DFT results

formula	symmetry	system	method	remark	result
Ag8GeS6	Pna21	Ag vacancy, site 4a at 0.01 0.02 0, in the growth that favours it most	r2SCAN with HSE06 band edges	-	formation energy with Fermi level at valence band top (charge 0) 0.96 eV; formation energy with Fermi level at valence band top (charge -1) 1.02 eV
CdBeS₂	No. 122	Cd-site vanadium, defect formation energy minimized over growth conditions	r2SCAN with HSE06 band edges	-	formation energy with Fermi level at valence band top (charge +3) -0.44 eV; formation energy with Fermi level at valence band top (charge +2) -0.70 eV; formation energy with Fermi level at valence band top (charge +1) -0.61 eV; formation energy with Fermi level at valence band top (charge 0) 1.17 eV; formation energy with Fermi level at valence band top (charge -1) 4.63 eV; formation energy with Fermi level at valence band top (charge -2) 8.80 eV
Sr₃Al₂As₄	No. 15	Si(Al), defect formation energy minimized over growth conditions	r2SCAN+rVV10 with HSE06 band edges	-	formation energy with Fermi level at valence band top (charge +1) -0.08 eV; formation energy with Fermi level at valence band top (charge -1) 2.83 eV
MgSn₂O₃	No. 62	Sb(Sn), 4c site (0.36, 0.25, 0.83), most favorable growth conditions for this defect	r2SCAN with HSE06 band edges	-	formation energy with Fermi level at valence band top (charge -1) 2.67 eV; formation energy with Fermi level at valence band top (charge -2) 4.23 eV; formation energy with Fermi level at valence band top (charge -3) 5.43 eV
Ba3(BO3)P	P63/mmc	P on B's site, in the growth that favours it most	r2SCAN with HSE06 band edges	further charges may be stable	formation energy with Fermi level at valence band top (charge +1) 1.08 eV; formation energy with Fermi level at valence band top (charge 0) 0.71 eV
anti-Ruddlesden–Popper Ca₄Bi₂O	-	Caᵢ, defect formation energy minimized over growth conditions	r2SCAN+rVV10 with HSE06 band edges	further charges may be stable	formation energy with Fermi level at valence band top (charge 0) 2.89 eV
BaLa2PdO5	P4/mbm	N on O's site, site 8k at 0.36 0.86 0.24, in the growth that favours it most	r2SCAN with HSE06 band edges	-	formation energy with Fermi level at valence band top (charge 0) 3.37 eV; formation energy with Fermi level at valence band top (charge -1) 5.21 eV
BiCuOSe	P4/nmm	F on O's site, in the growth that favours it most	r2SCAN with HSE06 band edges	-	formation energy with Fermi level at valence band top (charge 0) 1.20 eV; formation energy with Fermi level at valence band top (charge -1) 2.88 eV
BaAl(BO₃)F₂ (barium aluminum borate difluoride)	No. 190	Mg(Al), defect formation energy minimized over growth conditions	r2SCAN with HSE06 band edges	-	formation energy with Fermi level at valence band top (charge 0) 1.69 eV; formation energy with Fermi level at valence band top (charge -1) 3.90 eV
YAl₇N₈	No. 8	N(Al), 4b site (0.25, 0.26, 0.51), under growth conditions most favorable to the defect	r2SCAN with HSE06 band edges	further charges may be stable	formation energy with Fermi level at valence band top (charge +2) 4.37 eV; formation energy with Fermi level at valence band top (charge +1) 5.62 eV; formation energy with Fermi level at valence band top (charge 0) 6.70 eV; formation energy with Fermi level at valence band top (charge -1) 9.17 eV; formation energy with Fermi level at valence band top (charge -2) 13.09 eV; formation energy with Fermi level at valence band top (charge -3) 17.01 eV
α-PbO2-type SnO2	Pbcn	Co on Sn's site, in the growth that favours it most	r2SCAN with HSE06 band edges	further charges may be stable	formation energy with Fermi level at valence band top (charge +1) 0.73 eV; formation energy with Fermi level at valence band top (charge 0) 2.02 eV; formation energy with Fermi level at valence band top (charge -1) 4.25 eV; formation energy with Fermi level at valence band top (charge -2) 7.83 eV
Ba₄Ga₂O₇	No. 14	C(O), at (0, 0, 0) on Wyckoff site 2a, growth optimized to form this defect	r2SCAN with HSE06 band edges	-	formation energy with Fermi level at valence band top (charge -1) 6.33 eV; formation energy with Fermi level at valence band top (charge -2) 10.13 eV
InGa₂As₃	No. 9	v(Ga), at (0.5, 0.25, -0.0) on Wyckoff site 4a, growth optimized to form this defect	r2SCAN+rVV10 with HSE06 band edges	-	formation energy with Fermi level at valence band top (charge +1) 1.74 eV; formation energy with Fermi level at valence band top (charge 0) 2.48 eV; formation energy with Fermi level at valence band top (charge -1) 3.26 eV; formation energy with Fermi level at valence band top (charge -3) 4.14 eV
FeSbSe	No. 14	v(Se), defect formation energy minimized over growth conditions	r2SCAN with HSE06 band edges	-	formation energy with Fermi level at valence band top (charge +1) 1.73 eV; formation energy with Fermi level at valence band top (charge 0) 2.40 eV; formation energy with Fermi level at valence band top (charge -2) 4.55 eV
CaP₂O₆ (calcium metaphosphate)	No. 9	F(O), at (0.16, 0.22, 0.65) on Wyckoff site 4a, growth optimized to form this defect	r2SCAN with HSE06 band edges	-	formation energy with Fermi level at valence band top (charge +1) -2.69 eV; formation energy with Fermi level at valence band top (charge 0) 2.41 eV; formation energy with Fermi level at valence band top (charge -1) 6.18 eV
KBH4	P42/nmc	Sr on K's site, in equilibrium with the phases into which the crystal would decompose	r2SCAN with HSE06 band edges	-	formation energy with Fermi level at valence band top (charge +1) -3.49 eV; formation energy with Fermi level at valence band top (charge 0) 3.31 eV